Calculated properties

1. RbCeIn2Cl6 [R3]: r²SCAN+U n(Rb 4p) per atom summed over filled states 6.0, barycentre of the filled part of the Rb 4p band referenced to the valence band edge Ev -10.34 eV, n(Ce 5d) per atom summed over filled states 1.5, n(Ce 4f) per atom summed over filled states 1.2, barycentre of the filled part of the Ce 4f band referenced to the valence band edge Ev -0.20 eV, n(In 5s) per atom summed over filled states 1.9